When InPtMg2La [I4mm, no. 107] is calculated with DFT (r2SCAN), the number of 5d electrons per lanthanum atom in filled states is 2.1, the La 5d-band center vs. E_F (occupied states) is -2.34 eV, the number of 4f electrons per lanthanum atom in filled states is 0.2, the La 4f-band center vs. E_F (occupied states) is -1.77 eV, the number of 5d electrons per platinum atom in filled states is 9.2 and the Pt 5d-band center vs. E_F (occupied states) is -3.37 eV. We ran PBEsol+DMFT on W2Co3Cu [R-3m] (on the lattice of Nb2Co3Cu) and found that its calculated band gap E_g is 0.00 eV.